DFT results

We ran DFT (PBE) on hexagonal Mg3BN3 and found that its density is 2.35 g/cm³, its energy above competing phases is 30 meV/atom and its cohesive energy is 4.65 eV/atom. When Mg3BN3 (P63/mmc) is measured, the density is 2.4 g/cm³ (hexagonal, Mg3BN3(I), low-pressure phase, calculated from lattice parameters).
When NiCo3Fe4 (No. 166) is calculated with r2SCAN meta-GGA, the density is 8.31 g/cm³, the energy above competing phases is 48 meV/atom, the cohesive energy is 4.83 eV/atom and the states at Fermi level is 1.02 per eV per atom.
When RbF3 (No. 72) is calculated with r2SCAN+rVV10, the density is 3.45 g/cm³, the energy above competing phases is 18 meV/atom and the cohesive energy is 2.47 eV/atom.
When Au2CaNaSb2 (No. 156) is calculated with r2SCAN+rVV10, the density is 8.34 g/cm³, the cohesive energy is 3.40 eV/atom and the states at Fermi level is 0.30 per eV per atom.
We ran r2SCAN meta-GGA on WThK2O6 (No. 225) and found that its density is 6.48 g/cm³, its energy above competing phases is 99 meV/atom and its cohesive energy is 6.08 eV/atom.
When CeSr2O4 (No. 55) is calculated with r2SCAN meta-GGA, the density is 5.51 g/cm³, the energy above competing phases is -36 meV/atom and the cohesive energy is 6.04 eV/atom.
When cubic SrF2 (+0.75% (110) biaxial strain) is calculated with DFT (PBEsol), the density is 4.312 g/cm³, the mean distance to the nearest neighbour is 2.497 Å, the shortest distance from Sr to its first shell of neighbours is 2.497 Å, the longest distance from Sr to its first shell of neighbours is 2.512 Å and the strain normal to the (110) plane is -0.642 %. Experiment gives unstrained SrF2 (Fm-3m) a density of 4.24 g/cm³ (293 K).
When TiLa3Sb5 (No. 193) is calculated with r2SCAN+rVV10, the density is 7.16 g/cm³, the energy above competing phases is -18 meV/atom, the cohesive energy is 4.69 eV/atom and the states at Fermi level is 0.31 per eV per atom.
We ran DFT (PBEsol) on IrRe3Hf2 (No. 194) and found that its density is 18.39 g/cm³ and its states at Fermi level is 0.90 per eV per atom.
We ran r2SCAN meta-GGA on vesignieite BaCu3V2O10H2 (No. 12) and found that its density is 4.69 g/cm³, its energy above competing phases is -5 meV/atom and its cohesive energy is 4.98 eV/atom. When BaCu3V2O10H2 (vesignieite) is measured, the density is 4.682 g/cm³ (single crystal, calculated specific gravity, X-ray cell).
We ran DFT (PBE) on ScCuB4 (Cmmm) and found that its density is 4.58 g/cm³, its energy above competing phases is 63 meV/atom, its cohesive energy is 5.81 eV/atom and its states at Fermi level is 0.38 per eV per atom.
We ran DFT (PBE) on SbBO3 (No. 146) and found that its density is 1.75 g/cm³, its energy above competing phases is 28 meV/atom and its cohesive energy is 5.49 eV/atom.
We ran r2SCAN meta-GGA on SnZnY (No. 187) and found that its density is 6.44 g/cm³, its energy above competing phases is 69 meV/atom, its cohesive energy is 3.57 eV/atom and its states at Fermi level is 0.36 per eV per atom.
When PbHf2 (No. 129) is calculated with r2SCAN+rVV10, the density is 12.70 g/cm³, the cohesive energy is 5.46 eV/atom and the states at Fermi level is 0.81 per eV per atom.
When BeRb4P2 (No. 166) is calculated with r2SCAN meta-GGA, the density is 2.70 g/cm³ and the cohesive energy is 2.42 eV/atom.
When NbLaN2S (No. 99) is calculated with DFT (PBE), the density is 5.34 g/cm³, the energy above competing phases is 69 meV/atom and the cohesive energy is 6.34 eV/atom.